DFT results

We ran MACE-MPA-0 (machine-learned potential) on Ba2FeWO6 (Fm-3m) and found that its volume of the unit cell is 577.7 Å³ and its number of atoms in the cell is 40.
We ran DFT (r2SCAN) on rock-salt lithium chloride and found that its volume of the unit cell is 134.3 Å³ and its number of atoms in the cell is 8.
When TaRe2B (Cmcm) is calculated with DFT (r2SCAN), the unit-cell volume (16 atoms) is 209.0 Å³.
We ran PET-OMAD-S (machine-learned potential) on vanadium nitride (P63/mmc) and found that its unit cell volume (8 atoms) is 66.94 Å³.